r²SCAN run on ReRuB₂ [P-6m2] finished: cell volume = 41.32 Å³, number of atoms in the cell = 4
HSE06 run on ZnTi₃O₇ [Cc] finished: cell volume = 448.8 Å³, number of atoms in the cell = 44
r²SCAN run on NiPd₃ [R-3m] finished: cell volume (hexagonal axes) = 169.2 Å³, number of formula units Z = 3
PBEsol run on YScAlN₃ [P3m1] finished: cell volume = 67.42 Å³, number of atoms in the cell = 6
r²SCAN run on Pd₂Au₅ [C2/c] finished: cell volume (Z = 4) = 469.8 Å³, volume per atom = 16.78 Å³
r²SCAN run on ZrTi₄C₅ [R-3m] finished: cell volume (hexagonal axes) = 321.9 Å³, number of formula units Z = 3
optPBE-vdW run on Pd₂Te [P6₃/mmc] finished: cell volume (Z = 2) = 121.6 Å³, volume per atom = 20.26 Å³
HSE06 run on Rb2AgTlI4 [P2/m] finished: cell volume = 361.3 Å³, number of formula units Z = 1
HSE06 run on BeCu₂ZrS₄ [C2] finished: cell volume (16 atoms) = 298.8 Å³, volume per atom = 18.67 Å³
r²SCAN run on CrB-type YbSi (remark: doubtful) finished: cell volume = 174.2 Å³, number of atoms in the cell = 8
SevenNet-0 (machine-learned potential) run on La₃FeAl₂O₉ [P4/mmm] finished: cell volume = 172.2 Å³, number of atoms in the cell = 15
r²SCAN+rVV10 run on V4SiAs4 [P4/mcc] finished: cell volume (Z = 2) = 286.7 Å³, volume per atom = 15.93 Å³
AM05 run on CdHg2ZnS4 [P3m1] finished: cell volume = 193.4 Å³, number of formula units Z = 1
PBEsol run on MgZn₃STe₃ [Pmm2] finished: cell volume = 212.9 Å³, number of formula units Z = 1
r²SCAN run on LaHoSiO4Te [Pbcm] finished: cell volume (32 atoms) = 498.6 Å³
PBE+D3(BJ) run on PtTe2 [P-3m1] finished: cell volume (Z = 1) = 72.42 Å³
r²SCAN run on AgCuO₂ [P2₁/c] finished: cell volume = 92.55 Å³, number of atoms in the cell = 8, volume per atom = 11.57 Å³
SevenNet-0 (machine-learned potential) run on CaCdF₄ [R-3m] finished: cell volume (hexagonal axes) = 249.9 Å³, number of atoms in the cell = 18
r²SCAN run on Ta2WTi2 [I4mm] finished: cell volume = 170.9 Å³, number of formula units Z = 2, volume per atom = 17.09 Å³
HSE06 run on MgZn5STe5 [Pm] finished: cell volume = 335.7 Å³, number of atoms in the cell = 12, volume per atom = 27.98 Å³
PBEsol run on YZrAg₂ [Amm2] finished: cell volume (8 atoms) = 169.7 Å³
PBE run on BaZnSbH [P4/nmm] finished: cell volume (Z = 2) = 192.6 Å³
vdW-DF-C09 run on YPtAl [P-62m] finished: cell volume (Z = 3) = 174.8 Å³
vdW-DF-cx run on MnPtAl [P63/mmc] finished: cell volume = 85.87 Å³, number of formula units Z = 2
r²SCAN run on TiNb₃ [P2/m] finished: cell volume (Z = 1) = 71.08 Å³
AM05 run on Ti₄NiPt [P4/mmm] finished: cell volume = 89.46 Å³, number of formula units Z = 1
r²SCAN+U run on RbCoO₂ [P2₁] finished: cell volume = 262.1 Å³, number of formula units Z = 4
PBE+D3 run on σ-Ta₂Al finished: cell volume = 500.4 Å³, number of formula units Z = 10
rev-vdW-DF2 run on γ-InSe [R3m] finished: cell volume (hexagonal axes, Z = 6) = 358.4 Å³, volume per atom = 29.86 Å³
r²SCAN run on CaB₂C₂ [I4/mcm] finished: cell volume = 211.2 Å³, number of atoms in the cell = 20, volume per atom = 10.56 Å³
PBEsol run on pyrite-type osmium diselenide finished: cell volume = 209.9 Å³, number of formula units Z = 4, volume per atom = 17.49 Å³
r²SCAN run on TmRuF₇ [P2₁/m] finished: cell volume = 254.3 Å³, number of formula units Z = 2